According to DFT-PBE, CuLuGe (space group P6_3mc) has a magnetic moment of 0.00 μB per formula unit. According to DFT-r2SCAN, Co2MnSc3C3 (space group Cccm) has a magnetic moment of 0.00 μB per formula unit. According to r2SCAN+rVV10, Cu7Ti (space group Fm-3m) has a net moment per formula unit of 0.91 μB. At the DFT-r2SCAN level, Ni3N (space group P6322) shows a magnetic moment per formula unit of 0.00 μB. According to DFT-r2SCAN, NiTiN2 (space group I41/amd) has a magnetic moment of 0.00 μB/formula unit. According to DFT-HSE06, GaBe2CuTe4 (space group I-4) has a total magnetic moment per formula unit of 0.00 μB. At the PBEsol+SOC level, FeMgC2O6 (space group R-3) (remark: other calculations of this phase find no net moment) shows a net magnetic moment of 4.00 μB per formula unit. According to r2SCAN+rVV10, EuZnCl4 (space group I41/a) has a total spin moment per formula unit of 7.00 μB. At the WC level, Al2CoIr (space group P4/mmm) shows a net magnetic moment of 0.20 μB/formula unit. At the r2SCAN+rVV10 level, TaAgK2S4 (space group Fddd) shows a total spin moment of 0.00 μB per formula unit. According to r2SCAN+rVV10, C6H18Cl4CoN2 (space group P-1) has a magnetic moment of 3.00 μB/formula unit. According to DFT-PBE, Nb2VTiO8 (space group Immm) (remark: another spin order may be lower) has a net magnetic moment of 2.57 μB per formula unit. At the r2SCAN+rVV10 level, SnCu2CaGeTe4 (space group R3m) shows a net moment per formula unit of 0.00 μB. At the DFT-r2SCAN level, NbBi17Y6O36 (space group P1) shows a net moment of 0.00 μB/formula unit. According to DFT-r2SCAN, MoInO3 (space group C2/m) has a magnetic moment of 0.00 μB per formula unit. According to DFT-r2SCAN, SrLa4Mg5 (space group P4/mmm) has a net magnetic moment of 0.2 μB/formula unit.